Simulation summary

[r2SCAN + SOC] As₃Ga₅S₃ (#25), mobile holes (h⁺): S (900 K, doping 1e+18 cm⁻³) = 554 μV/K, S (900 K, doping 1e+19 cm⁻³) = 356 μV/K, S (900 K, doping 1e+20 cm⁻³) = 169 μV/K, S (900 K, doping 1e+21 cm⁻³) = 74 μV/K
[r2SCAN + SOC] AsCa₃P (#14), mobile holes (h⁺) (remark: The undoped crystal's own electrons and holes change the coefficient by 10 μV/K or more up to 10¹⁸ per cm³ at 900 K, and the second set's often at heavier doping and lower temperature too. Those values hang on the gap, and on giving electrons and holes the same relaxation time. r2SCAN usually makes a gap too narrow. HSE06 gives these bands a gap of 1.48 eV): S (900 K, doping 1e+18 cm⁻³) = 711 μV/K, S (900 K, doping 1e+19 cm⁻³) = 530 μV/K, S (900 K, doping 1e+20 cm⁻³) = 334 μV/K, S (900 K, doping 1e+21 cm⁻³) = 157 μV/K
[HSE06 + SOC] MgHg2Cd2Te5 (I-4m2), electrons: S (900 K, doping 1e+18 cm⁻³) = -328 μV/K, S (900 K, doping 1e+19 cm⁻³) = -158 μV/K
[r2SCAN + SOC] Y3O3S (R-3), holes (remark: The undoped crystal's own electrons and holes change the coefficient by 10 μV/K or more up to 10¹⁸ per cm³ at 600 K and up to 10¹⁹ at 900 K, and the second set's often at heavier doping and lower temperature too. Those values, of which some even have their sign reversed, hang on the gap, and on giving electrons and holes the same relaxation time. r2SCAN usually makes a gap too narrow. HSE06 gives these bands a gap of 1.39 eV): S (900 K, doping 1e+18 cm⁻³) = -300 μV/K, S (900 K, doping 1e+19 cm⁻³) = 466 μV/K, S (900 K, doping 1e+20 cm⁻³) = 409 μV/K, S (900 K, doping 1e+21 cm⁻³) = 206 μV/K
[r2SCAN + SOC] BiIrP (#14), electron transport (remark: The undoped crystal's own electrons and holes change the coefficient by 10 μV/K or more up to 10¹⁸ per cm³ at 300 K, up to 10¹⁹ at 600 K and up to 10²⁰ at 900 K, and the second set's often at heavier doping and lower temperature too. Those values, of which some even have their sign reversed, hang on the gap, and on giving electrons and holes the same relaxation time. r2SCAN usually makes a gap too narrow. HSE06 gives these bands a gap of 0.44 eV): S (900 K, doping 1e+18 cm⁻³) = -9 μV/K, S (900 K, doping 1e+19 cm⁻³) = -39 μV/K, S (900 K, doping 1e+20 cm⁻³) = -183 μV/K, S (900 K, doping 1e+21 cm⁻³) = -102 μV/K
[HSE06 + SOC] CaLa₂Te₄ (#122), mobile holes (h⁺): S (900 K, doping 1e+18 cm⁻³) = 637 μV/K, S (900 K, doping 1e+19 cm⁻³) = 440 μV/K, S (900 K, doping 1e+20 cm⁻³) = 252 μV/K, S (900 K, doping 1e+21 cm⁻³) = 99 μV/K
[HSE06 + SOC] F₂OPd₂ (#141), electron transport: S (900 K, doping 1e+18 cm⁻³) = -795 μV/K, S (900 K, doping 1e+19 cm⁻³) = -597 μV/K, S (900 K, doping 1e+20 cm⁻³) = -398 μV/K, S (900 K, doping 1e+21 cm⁻³) = -196 μV/K
[HSE06 + SOC] SeS2 (P1), holes: S (900 K, doping 1e+18 cm⁻³) = 755 μV/K, S (900 K, doping 1e+19 cm⁻³) = 557 μV/K, S (900 K, doping 1e+20 cm⁻³) = 360 μV/K, S (900 K, doping 1e+21 cm⁻³) = 173 μV/K
[HSE06 + SOC] AgF₄Rh (#14), electron transport: S (900 K, doping 1e+18 cm⁻³) = -767 μV/K, S (900 K, doping 1e+19 cm⁻³) = -568 μV/K, S (900 K, doping 1e+20 cm⁻³) = -370 μV/K, S (900 K, doping 1e+21 cm⁻³) = -178 μV/K
[HSE06 + SOC] La₄N₂S₃ (#12), electron transport: S (900 K, doping 1e+18 cm⁻³) = -662 μV/K, S (900 K, doping 1e+19 cm⁻³) = -463 μV/K, S (900 K, doping 1e+20 cm⁻³) = -265 μV/K, S (900 K, doping 1e+21 cm⁻³) = -76 μV/K
[r2SCAN + SOC] Cu₂In₂S₆Si (#9), electron transport (remark: The undoped crystal's own electrons and holes change the coefficient by 10 μV/K or more up to 10¹⁸ per cm³ at 900 K, and the second set's often at heavier doping and lower temperature too. Those values hang on the gap, and on giving electrons and holes the same relaxation time. r2SCAN usually makes a gap too narrow. HSE06 gives these bands a gap of 1.69 eV): S (900 K, doping 1e+18 cm⁻³) = -394 μV/K, S (900 K, doping 1e+19 cm⁻³) = -262 μV/K, S (900 K, doping 1e+20 cm⁻³) = -106 μV/K
[r2SCAN + SOC] BeGeN₂ (#33), electron transport: S (900 K, doping 1e+18 cm⁻³) = -510 μV/K, S (900 K, doping 1e+19 cm⁻³) = -314 μV/K, S (900 K, doping 1e+20 cm⁻³) = -140 μV/K
[r2SCAN + SOC] O₃ScY (#148), mobile holes (h⁺): S (900 K, doping 1e+18 cm⁻³) = 903 μV/K, S (900 K, doping 1e+19 cm⁻³) = 705 μV/K, S (900 K, doping 1e+20 cm⁻³) = 506 μV/K, S (900 K, doping 1e+21 cm⁻³) = 308 μV/K
[HSE06 + SOC] kyawthuite (BiO₄Sb), electron transport: S (900 K, doping 1e+18 cm⁻³) = -643 μV/K, S (900 K, doping 1e+19 cm⁻³) = -445 μV/K, S (900 K, doping 1e+20 cm⁻³) = -250 μV/K, S (900 K, doping 1e+21 cm⁻³) = -84 μV/K
[r2SCAN + SOC] AlK₂LiP₂ (#72), electron transport: S (900 K, doping 1e+18 cm⁻³) = -670 μV/K, S (900 K, doping 1e+19 cm⁻³) = -473 μV/K, S (900 K, doping 1e+20 cm⁻³) = -284 μV/K, S (900 K, doping 1e+21 cm⁻³) = -136 μV/K
[r2SCAN + SOC] Ba₆PtS₅ (#12), electron transport: S (900 K, doping 1e+18 cm⁻³) = -766 μV/K, S (900 K, doping 1e+19 cm⁻³) = -567 μV/K, S (900 K, doping 1e+20 cm⁻³) = -368 μV/K, S (900 K, doping 1e+21 cm⁻³) = -166 μV/K
[r2SCAN + SOC] Sr2LaBiO6 (R-3), electrons: S (900 K, doping 1e+18 cm⁻³) = -699 μV/K, S (900 K, doping 1e+19 cm⁻³) = -501 μV/K, S (900 K, doping 1e+20 cm⁻³) = -306 μV/K, S (900 K, doping 1e+21 cm⁻³) = -130 μV/K
[r2SCAN + SOC] F₆ScTl₃ (#225), mobile holes (h⁺): S (900 K, doping 1e+18 cm⁻³) = 774 μV/K, S (900 K, doping 1e+19 cm⁻³) = 576 μV/K, S (900 K, doping 1e+20 cm⁻³) = 378 μV/K, S (900 K, doping 1e+21 cm⁻³) = 180 μV/K
[HSE06 + SOC] Rb2Ba3Cu2Sb2S10 (C2/m), electrons: S (900 K, doping 1e+18 cm⁻³) = -691 μV/K, S (900 K, doping 1e+19 cm⁻³) = -493 μV/K, S (900 K, doping 1e+20 cm⁻³) = -296 μV/K, S (900 K, doping 1e+21 cm⁻³) = -108 μV/K
[r2SCAN + SOC] Ba₂CaO₆W (#87), electron transport: S (900 K, doping 1e+18 cm⁻³) = -746 μV/K, S (900 K, doping 1e+19 cm⁻³) = -547 μV/K, S (900 K, doping 1e+20 cm⁻³) = -350 μV/K, S (900 K, doping 1e+21 cm⁻³) = -164 μV/K
[r2SCAN + SOC] C₂H₃AgN₄ (#15), mobile holes (h⁺): S (900 K, doping 1e+18 cm⁻³) = 789 μV/K, S (900 K, doping 1e+19 cm⁻³) = 591 μV/K, S (900 K, doping 1e+20 cm⁻³) = 392 μV/K, S (900 K, doping 1e+21 cm⁻³) = 192 μV/K
[HSE06 + SOC] La3YZr4O14 (R-3m), holes: S (900 K, doping 1e+18 cm⁻³) = 820 μV/K, S (900 K, doping 1e+19 cm⁻³) = 622 μV/K, S (900 K, doping 1e+20 cm⁻³) = 423 μV/K, S (900 K, doping 1e+21 cm⁻³) = 224 μV/K
[r2SCAN+U + SOC] O3-CoLiO₂, mobile holes (h⁺): S (900 K, doping 1e+18 cm⁻³) = 877 μV/K, S (900 K, doping 1e+19 cm⁻³) = 679 μV/K, S (900 K, doping 1e+20 cm⁻³) = 481 μV/K, S (900 K, doping 1e+21 cm⁻³) = 283 μV/K
[r2SCAN + SOC] PtRuSb₂Zr₂ (#122), electron transport (remark: The undoped crystal's own electrons and holes change the coefficient by 10 μV/K or more up to 10¹⁸ per cm³ at 900 K, and the second set's often at heavier doping and lower temperature too. Those values hang on the gap, and on giving electrons and holes the same relaxation time. HSE06 gives these bands a gap of 1.59 eV): S (900 K, doping 1e+18 cm⁻³) = -728 μV/K, S (900 K, doping 1e+19 cm⁻³) = -552 μV/K, S (900 K, doping 1e+20 cm⁻³) = -357 μV/K, S (900 K, doping 1e+21 cm⁻³) = -179 μV/K